Calculated properties

At the PBE+D3(BJ) level, ZrNCl (R-3m) shows a wavenumber of the lowest-lying optical phonon at the Brillouin zone centre (negative if imaginary) of 123.4 1/cm, an orientation-averaged phonon thermal conductivity at 300 K of 12.45 W/(m K), a lattice thermal conductivity perpendicular to the c axis at 300 K of 17.79 W/(m K), a κph ∥ c at 300 K of 1.784 W/(m K) and a lattice thermal conductivity (κxx + κyy + κzz)/3 at 300 K with one isotope per element of 13.09 W/(m K).

According to DFT (PBEsol), ordered Ge0.5Si0.5C (P-4m2) has a wavenumber of the lowest-lying optical phonon at the Brillouin zone centre (negative if imaginary) of 279.6 1/cm, an orientation-averaged phonon thermal conductivity at 300 K of 225.8 W/(m K), a lattice thermal conductivity perpendicular to the c axis at 300 K of 245.5 W/(m K), a κph ∥ c at 300 K of 186.6 W/(m K) and a lattice thermal conductivity (κxx + κyy + κzz)/3 at 300 K with one isotope per element of 358.0 W/(m K).

At the DFT (PBEsol) level, TiHfCN (P4/mmm) shows a wavenumber of the lowest-lying optical phonon at the Brillouin zone centre (negative if imaginary) of 225.9 1/cm, a 300 K lattice-scattering resistivity in the basal plane of 14.53 μΩ·cm, a phonon contribution to the c-axis resistivity at 300 K of 14.92 μΩ·cm, an EPC constant λ of 0.481 and a mean free path le of conduction electrons at 300 K of 7.418 nm.

At the Stillinger-Weber (force field) level, CdZn2SeTe2 (I-4m2) shows a wavenumber of the lowest-lying optical phonon at the Brillouin zone centre (negative if imaginary) of 70.75 1/cm.